First-principles data

[rev-vdW-DF2] Sc5Bi4Te (I4/m): volume of the conventional unit cell (Z = 2) = 529.0 Å³
[DFT-r2SCAN] Cs2SrZn2Se4 (C2/m): unit cell volume = 566.6 Å³, number of atoms in the cell = 18
[DFT-PBEsol] ordered SnPbS₀.₅SeTe₀.₅ (Pmm2): unit cell volume = 228.5 Å³, number of atoms in the cell = 8, volume per atom = 28.56 Å³
[DFT-PBEsol] Ga₇NAs₆ (R3m): volume of the conventional unit cell (hexagonal axes) = 884.5 Å³, number of atoms in the cell = 42, volume per atom = 21.06 Å³